{"formula": "Mg5SSe3Te", "sg": "R3m", "xc": "SevenNet-l3i5 (machine-learned potential)", "min. optical phonon freq. at Γ (imag. as negative) [1/cm]": 34.46}
{"formula": "ClF4LiNp", "sg": "C2/m, no. 12", "xc": "r2SCAN+U", "magnetization M [Bohr magnetons per atom]": 0.43}